DFT results

Calculations on Sr2ZnO3 in #15 with DFT (r2SCAN) yield a volume per atom of 15.1 Å3/atom.
With hybrid DFT (HSE06), we obtain for Se in place of Si at the interface of TiSi(101) on Si(001) (1.69×10¹⁴ per cm²) (remark: a nearly equal site gives another shift; an idealized interface; the same calculation in r2SCAN failed its lab check) an E(Si site, interior of Si) − E(main interface site) of 1.59 eV, a ΔE (substituting for Si in Si atomic layer 3, relative to the main interface site) of 0.75 eV, an energy for Si-site substitution in the second atomic layer of Si with respect to the main interfacial site of 0.13 eV, an impurity energy on the Si sublattice in the first atomic plane of TiSi, referenced to the principal interfacial site of 0.00 eV and a relative energy (Si site in bulk-like TiSi vs. main interface site) of 0.70 eV.
With DFT (r2SCAN), we obtain for La4Ge3 in #220 an unscreened plasma frequency of 0.46 eV, a √⟨v_F²⟩ of 3.56 ×10⁵ m/s and a resistivity–mean free path product (ρλ) of 909 ×10⁻¹⁶ Ω m².
With DFT (r2SCAN), we obtain for La2Pd4AlGe3 in P-4m2 a bulk resistivity times mean free path along the axis where the product is largest of 34.9 ×10⁻¹⁶ Ω m².
Calculations on K3WN3 in Cmcm with r2SCAN shifted to the HSE06 gap yield a calculated blueshift of the absorption onset from the bandgap of 0.12 eV, an optical absorption edge at 10 μm⁻¹ (direct transitions only) of 2.74 eV, an α at 589 nm (direct transitions only) of 0.00 per μm and a photovoltaic efficiency limit of a 0.5 μm film from direct optical transitions of 10.0 %.
Calculations on ScHfGe4 in #38 with isotropic Eliashberg theory in r2SCAN yield an isotropic Eliashberg T_c (r2SCAN) of 0.0 K.
With r2SCAN+rVV10, we obtain for R-3m CdCN2(11-20) on a P6_3/mmc MoS2(0001) substrate a work of separation per unit area of 0.37 J/m2, a minimum interfacial distance of 2.94 angstrom and an interfacial dipole energy of 0.16 eV.
With DFT (r2SCAN), we obtain for LaY2MgCo in #123 an electric field gradient V_zz at La of 12.6 ×10²¹ V/m², a (V_xx − V_yy)/V_zz at the La site of 0.00, an absolute value of eQV_zz/h at the lanthanum nucleus of 62.7 MHz, a highest ν_NQR(La) of 13.4 MHz, an electric field gradient V_zz at Y of -9.16 ×10²¹ V/m² and a (V_xx − V_yy)/V_zz at the Y site of 0.38.